First-principles data

compound & space group & functional & result \\
\hline
PtRb$_{2}$S$_{2}$ & Immm & r2SCAN+rVV10 & RMS atomic displacement (S, a axis, 298 K) 0.088 Å; rms displacement of S along the b axis at 298 K 0.094 Å; rms displacement of S along c at 298 K 0.131 Å \\
CdSiN$_{2}$ & Pna2$_{1}$ & r2SCAN meta-GGA & RMS atomic displacement (Cd, a axis, 298 K) 0.076 Å; rms displacement of Cd along the b axis at 298 K 0.071 Å; rms displacement of Cd along c at 298 K 0.074 Å; RMS atomic displacement (Si, a axis, 298 K) 0.055 Å; rms displacement of Si along the b axis at 298 K 0.054 Å; rms displacement of Si along c at 298 K 0.054 Å \\
CoNiGeO$_{4}$ & Imma & r2SCAN+U & RMS atomic displacement (Ge, a axis, 298 K) 0.056 Å; rms displacement of Ge along the b axis at 298 K 0.056 Å; rms displacement of Ge along c at 298 K 0.057 Å; RMS atomic displacement (O, a axis, 298 K) 0.070 Å; rms displacement of O along the b axis at 298 K 0.070 Å; rms displacement of O along c at 298 K 0.070 Å \\
Na$_{2}$Ca$_{3}$B$_{5}$O$_{18}$S$_{2}$H$_{2}$Cl & C2/c & r2SCAN meta-GGA & RMS atomic displacement (S, a axis, 298 K) 0.081 Å; rms displacement of S along the b axis at 298 K 0.088 Å; rms displacement of S along c at 298 K 0.084 Å; RMS atomic displacement (Cl, a axis, 298 K) 0.130 Å; rms displacement of Cl along the b axis at 298 K 0.119 Å; rms displacement of Cl along c at 298 K 0.125 Å \\
TaLa$_{3}$O$_{7}$ & P-1 & r2SCAN meta-GGA & RMS atomic displacement (O, a axis, 298 K) 0.083 Å; rms displacement of O along the b axis at 298 K 0.092 Å; rms displacement of O along c at 298 K 0.086 Å \\
CuCoCrO4 & P4122 & r2SCAN+U & rms displacement of O along c at 298 K 0.068 Å; √⟨u_⊥c²⟩ of O at 298 K 0.064 Å \\
ilmenite-type sodium manganese trichloride & - & r2SCAN+U & rms displacement of Na along c at 298 K 0.156 Å; √⟨u_⊥c²⟩ of Na at 298 K 0.154 Å; rms displacement of Mn along c at 298 K 0.134 Å; √⟨u_⊥c²⟩ of Mn at 298 K 0.123 Å; rms displacement of Cl along c at 298 K 0.144 Å; √⟨u_⊥c²⟩ of Cl at 298 K 0.138 Å \\
VCrSc$_{2}$O$_{6}$ & R3 & r2SCAN+U & rms displacement of Sc along c at 298 K 0.067 Å; √⟨u_⊥c²⟩ of Sc at 298 K 0.063 Å; rms displacement of Cr along c at 298 K 0.059 Å; √⟨u_⊥c²⟩ of Cr at 298 K 0.056 Å; rms displacement of V along c at 298 K 0.061 Å; √⟨u_⊥c²⟩ of V at 298 K 0.057 Å \\
Al$_{3}$FeZn$_{2}$O$_{8}$ & R-3m & r2SCAN+U & rms displacement of Zn along c at 298 K 0.067 Å; √⟨u_⊥c²⟩ of Zn at 298 K 0.066 Å; rms displacement of Fe along c at 298 K 0.051 Å; √⟨u_⊥c²⟩ of Fe at 298 K 0.066 Å; rms displacement of Al along c at 298 K 0.061 Å; √⟨u_⊥c²⟩ of Al at 298 K 0.058 Å \\
Pd$_{3}$Ta$_{2}$S$_{8}$ & Pbam & r2SCAN meta-GGA & RMS atomic displacement (Pd, a axis, 298 K) 0.087 Å; rms displacement of Pd along the b axis at 298 K 0.088 Å; rms displacement of Pd along c at 298 K 0.086 Å; RMS atomic displacement (Ta, a axis, 298 K) 0.081 Å; rms displacement of Ta along the b axis at 298 K 0.083 Å; rms displacement of Ta along c at 298 K 0.073 Å \\
Bi$_{2}$Sb$_{2}$Te$_{3}$Se$_{3}$ & R3m & r2SCAN+rVV10 & rms displacement of Se along c at 298 K 0.120 Å; √⟨u_⊥c²⟩ of Se at 298 K 0.101 Å \\
Rh$_{3}$Te$_{4}$ & C2/m & r2SCAN meta-GGA & RMS atomic displacement (Rh, a axis, 298 K) 0.087 Å; rms displacement of Rh along the b axis at 298 K 0.092 Å; rms displacement of Rh along c at 298 K 0.086 Å; RMS atomic displacement (Te, a axis, 298 K) 0.088 Å; rms displacement of Te along the b axis at 298 K 0.083 Å; rms displacement of Te along c at 298 K 0.079 Å \\